compound  symmetry  method  CP (r²SCAN, T = 300 K) [J/(mol K)]  expt.
ZnNi2F6  P42/mnm  r2SCAN, quasi-harmonic to first order, at constant pressure  191.7  -
Pt2AlSbO8  Imm2  r2SCAN, quasi-harmonic to first order, at constant pressure, with the electrons' part, if any  209  -
PrNi5  P6/mmm  r2SCAN, quasi-harmonic to first order, at constant pressure, with the electrons' part, if any  146.4  heat capacity 161.2 J/(mol K) (298.15 K, calorimetry)